Simulation summary

ScInWO6 (scandium indium tungsten oxide) [P-31c, #163]
functional: r2SCAN
quadrupole coupling size (O): 2.86 MHz
highest NQR line (O): 0.823 MHz

C13H11NO3S [P-1, #2]
functional: r2SCAN+rVV10
quadrupole coupling size (S): 35.1 MHz
highest NQR line (S): 19.9 MHz